CaPt5Ga2 in Immm by DFT (r2SCAN) -> volume-normalised absorption cross-section of a small spherical particle in water over 400–700 nm 14 μm²/μm³, volume-normalised absorption cross-section of a small spherical particle in water over 700–1350 nm 5.4 μm²/μm³
Al₅Rh₄Co in P4/mmm by DFT (r2SCAN) -> volume-normalised absorption cross-section of a small spherical particle in water over 400–700 nm 18 μm²/μm³, volume-normalised absorption cross-section of a small spherical particle in water over 700–1350 nm 6.7 μm²/μm³
ordered Hf₀.₁₂₅Zr₀.₆₂₅Ti₀.₂₅ in Immm by DFT (r2SCAN) -> volume-normalised absorption cross-section of a small spherical particle in water over 400–700 nm 13 μm²/μm³, volume-normalised absorption cross-section of a small spherical particle in water over 700–1350 nm 4.0 μm²/μm³
K3Pd3P2 in R-3m by DFT (r2SCAN) -> volume-normalised absorption cross-section of a small spherical particle in water over 400–700 nm 21 μm²/μm³, volume-normalised absorption cross-section of a small spherical particle in water over 700–1350 nm 11 μm²/μm³